compound  space group  theory  result  lab value
RhPtZnIn  Pmmm  r2SCAN meta-GGA  shear modulus 68.3 GPa; Young's modulus 182 GPa; Poisson ratio 0.33; density 12.9 g/cm³; hydrostatic bulk modulus 180 GPa; universal anisotropy index 0.90  -
La2 O2 Sb3 Sr4  I4/mmm, tetragonal  r2SCAN+rVV10  shear modulus 29.8 GPa; Young's modulus 75.1 GPa; Poisson ratio 0.26; density 5.33 g/cm³; hydrostatic bulk modulus 51.8 GPa; universal anisotropy index 0.38  -
Mn2 O2 Se1  I4/mmm, tetragonal  r2SCAN meta-GGA  shear modulus 50.2 GPa; Young's modulus 131 GPa; Poisson ratio 0.31; density 5.44 g/cm³; hydrostatic bulk modulus 105 GPa; universal anisotropy index 1.8  -
CaNi4Zn8  I4/mmm  r2SCAN meta-GGA  shear modulus 47 GPa; Young's modulus 124 GPa  -
Sn1 Te3  P4/mmm, tetragonal  r2SCAN+rVV10  shear modulus 14 GPa; Young's modulus 38 GPa  -
Ge1 Li1 Sm1  P-62m, hexagonal  r2SCAN meta-GGA  shear modulus 45.9 GPa; Young's modulus 110 GPa; Poisson ratio 0.20; density 5.91 g/cm³; hydrostatic bulk modulus 60.3 GPa; universal anisotropy index 0.26  -
congolite (Fe3B7O13Cl)  -  r2SCAN+U  shear modulus 87.9 GPa; Young's modulus 220 GPa; Poisson ratio 0.25; density 3.56 g/cm³; hydrostatic bulk modulus 145 GPa; universal anisotropy index 0.11  density = 3.576 g/cm³ (trigonal boracite, 298 K, from X-ray cell, X-ray diffraction)
Au1 C2 Sb1 Sc4  P-6m2, hexagonal  r2SCAN meta-GGA  shear modulus 55.7 GPa; Young's modulus 143 GPa; Poisson ratio 0.28; density 6.24 g/cm³; hydrostatic bulk modulus 109 GPa; universal anisotropy index 0.04  -
C2 Hf2 Ta1  C2/c, monoclinic  r2SCAN meta-GGA  shear modulus 139 GPa; Young's modulus 340 GPa; Poisson ratio 0.22; density 13.1 g/cm³; hydrostatic bulk modulus 203 GPa; universal anisotropy index 0.34  -
C3 Hf4 N1  R-3m, rhombohedral  r2SCAN meta-GGA  shear modulus 201 GPa; Young's modulus 476 GPa; Poisson ratio 0.19; density 12.9 g/cm³; hydrostatic bulk modulus 252 GPa; universal anisotropy index 0.00  -
W2ReO8F  C2/m  GGA-PBEsol  shear modulus 114 GPa; Young's modulus 293 GPa  -
Co1 Cr1 O8 P2  P2_1/m, monoclinic  r2SCAN+U  shear modulus 63.7 GPa; Young's modulus 150 GPa; Poisson ratio 0.18; density 3.81 g/cm³; hydrostatic bulk modulus 75.8 GPa; universal anisotropy index 0.18  -